Calculations on InₓGa₁₋ₓAs (x = 0.6875)/magnesium selenide (substrate: InP(110)) with HSE06 with spin–orbit coupling yield a valence band lineup (In₀.₆₈₇₅Ga₀.₃₁₂₅As measured from MgSe) of 1.929 eV, a calculated energy gap of In₀.₆₈₇₅Ga₀.₃₁₂₅As of 0.500 eV and a calculated energy gap of MgSe of 3.533 eV.

Calculations on YGaO₃/NaₓAg₁₋ₓSbO₃ (x = 0.5) (substrate: Na₀.₅Ag₀.₅SbO₃(001)) with a dielectric-dependent hybrid with spin–orbit coupling yield a valence band lineup (YGaO₃ measured from Na₀.₅Ag₀.₅SbO₃) of -0.829 eV, a calculated energy gap of YGaO₃ of 6.164 eV and a calculated energy gap of Na₀.₅Ag₀.₅SbO₃ of 1.638 eV.

With a dielectric-dependent hybrid with spin–orbit coupling, we obtain for potassium tantalate/KTaₓNb₁₋ₓO₃ (x = 0.25) (substrate: KTa₀.₂₅Nb₀.₇₅O₃(001)) a valence band lineup (KTaO₃ measured from KTa₀.₂₅Nb₀.₇₅O₃) of -0.157 eV, a calculated energy gap of KTaO₃ of 3.77 eV and a calculated energy gap of KTa₀.₂₅Nb₀.₇₅O₃ of 3.02 eV.

Calculations on InₓGa₁₋ₓP (x = 0.3125)/HgₓZn₁₋ₓSe (x = 0.25) (substrate: Ge(110)) with HSE06 with spin–orbit coupling yield a valence band lineup (In₀.₃₁₂₅Ga₀.₆₈₇₅P measured from Hg₀.₂₅Zn₀.₇₅Se) of 0.156 eV, a calculated energy gap of In₀.₃₁₂₅Ga₀.₆₈₇₅P of 1.93 eV and a calculated energy gap of Hg₀.₂₅Zn₀.₇₅Se of 1.46 eV.

With HSE06 with spin–orbit coupling, we obtain for Hg₀.₅Zn₀.₅S₀.₃₁₂₅Se₀.₆₈₇₅/In₀.₉₃₇₅Ga₀.₀₆₂₅P₀.₉₃₇₅Sb₀.₀₆₂₅ (substrate: InP(110)) a valence band lineup (Hg₀.₅Zn₀.₅S₀.₃₁₂₅Se₀.₆₈₇₅ measured from In₀.₉₃₇₅Ga₀.₀₆₂₅P₀.₉₃₇₅Sb₀.₀₆₂₅) of -0.272 eV, a calculated energy gap of Hg₀.₅Zn₀.₅S₀.₃₁₂₅Se₀.₆₈₇₅ of 0.935 eV and a calculated energy gap of In₀.₉₃₇₅Ga₀.₀₆₂₅P₀.₉₃₇₅Sb₀.₀₆₂₅ of 1.122 eV.

With a dielectric-dependent hybrid with spin–orbit coupling, we obtain for the bismuth scandate/BiAl0.5Lu0.5O3 heterojunction, pseudomorphic on BiAl0.5Lu0.5O3(001) a valence band lineup (BiScO₃ measured from BiAl₀.₅Lu₀.₅O₃) of 0.249 eV, a calculated energy gap of BiScO₃ of 3.555 eV and a calculated energy gap of BiAl₀.₅Lu₀.₅O₃ of 3.542 eV.

With HSE06 with spin–orbit coupling, we obtain for aluminum nitride/InₓGa₁₋ₓN (x = 0.25) (substrate: GaN(0001)) (remark: this method failed a lab check: barrier for holes) a valence band lineup (AlN measured from In₀.₂₅Ga₀.₇₅N) of -0.764 eV.

With a dielectric-dependent hybrid with spin–orbit coupling, we obtain for β-Al0.5In0.25Ga1.25O3/β-Al0.75Ga1.25O3 on β-Ga2O3(001) (remark: this method failed a lab check: barrier for holes) a valence band lineup (β-Al₀.₅In₀.₂₅Ga₁.₂₅O₃ measured from β-Al₀.₇₅Ga₁.₂₅O₃) of 0.103 eV.